Calculated properties

formula & symmetry & method & result \\
\hline
elpasolite Cs₂NaYF₆ & Fm3̄m & PET-MAD-S 1.6+D3(BJ) (machine-learned potential) & unit-cell volume 722.5 Å³; number of atoms in the cell 40 \\
Ge₄Si₇C & Pm & DFT-PBEsol & unit-cell volume 227.4 Å³; number of formula units Z 1 \\